Simulation summary

r2SCAN gives triclinic SrSi<sub>7</sub>P<sub>10</sub> in #1 (for T = 300 K) a cubic-to-harmonic force ratio in percent at classical thermal displacements of 15, a four-phonon share of heat-carrying phonon scattering in per cent of 15 and a coherences' conductivity κ<sub>C</sub> as a percentage of total lattice thermal conductivity of 12. r2SCAN predicts that orthorhombic YPd<sub>2</sub>Cu<sub>2</sub>Ag in #44 has an unscreened Drude plasma energy of 4.13 eV, a minimum Drude plasma frequency over polarization directions of 3.68 eV, a lowest plasmon frequency of 9.00 eV, a localized surface plasmon resonance quality factor −ε<sub>1</sub>/ε<sub>2</sub> at 633 nm of 0.24, a percentage of solar radiation absorbed by an opaque slab of 38 % and a fraction of daylight transmitted by a 10-nm-thick film of 23 %. r2SCAN gives Hf2IrGe2 in P4/mbm a calculated band gap including spin-orbit coupling of 0.00 eV. r2SCAN+rVV10 predicts that amorphous Al<sub>19</sub>Si<sub>13.4</sub>B<sub>4.9</sub>O<sub>62.7</sub> (remark: a learned potential made the glass) has a mass per unit volume of 2.620 g cm⁻³, an E of 90.412 GPa, an average coordination number of the cations of 4.067, a bond length averaged over all bonds of 1.697 Å and an energy of formation ΔE<sub>f</sub> of -2.991 eV atom⁻¹.